DFT results

When Ca1 O4 Y2 in Fd-3m is calculated with PBE0, the static ε$_r$ is 12.3.
We ran DFT (LDA) on C$_6$H$_2$B$_2$Cl$_2$Se$_4$ in P-1 (ε$_{biax}$ = -2% in the (001) plane) and found that its electron effective mass m* is 1.32 mₑ.
When Ag5 Ga1 Sn1 in C2/c is calculated with DFT (r2SCAN), the atomic volume is 18.3 A^3/atom.
In the lab, CaSe (Fm-3m) shows a smallest direct gap of 4.9 eV (NaCl type, single crystal, 2 K, direct gap at X point). We ran rVV10 on rock-salt CaSe in Fm-3m and found that its calculated lowest direct bandgap is 2.92 eV.
When Cl6 Mn1 Tl2 in Fm-3m is calculated with r²SCAN+U+rVV10, the EFG asymmetry parameter η at the Cl site is 0.00, the magnitude of C$_Q$(Cl) is 35.8 MHz and the highest Cl NQR frequency is 17.9 MHz.
When the Mössbauer hyperfine parameters of 99Ru in Ge1 Nb1 Ru1 in Pnma is calculated with DFT (r2SCAN), the δ(Ru) relative to metallic Ru is -0.32 mm/s, the eQV_zz(Ru) is 0.16 mm/s, the electric field gradient V$_{zz}$ at Ru is 2.08 ×10²¹ V/m² and the EFG asymmetry parameter η at the Ru site is 0.67.
We ran r²SCAN+rVV10 on Fm-3m Pt(111) deposited on Pm-3n W(111) and found that its work of separation is 6.03 J/m², its d$_{min}$ (film–substrate) is 2.57 angstrom and its contact potential difference is 1.39 eV.
We ran DFT (r2SCAN) on Mn2 Te4 V1 in C2/m and found that its bulk resistivity times mean free path along the axis where the product is largest is 59.6 ×10⁻¹⁶ Ω m² and its current spin polarisation P is 93 %.
We ran r²SCAN+rVV10 on Ba1 Br4 Y1 in C2/c and found that its calculated bandgap energy is 0.00 eV.
When Cr1 Ni5 in Cmmm is calculated with DFT (r2SCAN), the G-modulus is 103 GPa, the Young's modulus of elasticity is 264 GPa, the Poisson ratio is 0.28, the density ρ is 8.82 g/cm3, the bulk modulus −V(∂P/∂V) is 196 GPa and the A$_U$ is 0.97.
We ran r²SCAN+rVV10 on the Mössbauer hyperfine parameters of 121Sb in Mg1 Rb2 Sb2 Yb1 in P-4m2 and found that its antimony isomer shift referenced to InSb is 1.15 mm/s, its eQV_zz(Sb) is 7.70 mm/s, its electric field gradient V$_{zz}$ at Sb is -17.6 ×10²¹ V/m² and its EFG asymmetry parameter η at the Sb site is 0.67.
When Ag1 Cl1 F3 H1 Sr3 in Imm2 is calculated with DFT (r2SCAN), the density ρ is 4.23 g/cm3, the energy relative to the most stable decomposition products is 123 meV per atom and the atomisation energy per atom is 4.27 eV atom⁻¹.